1. Sr2O(CN2) (space group R-3m), F on O's site: r2SCAN with HSE06 band edges (remark: further charges may be stable) unpaired electron count at charge +1 0.00, unpaired electron count at charge 0 1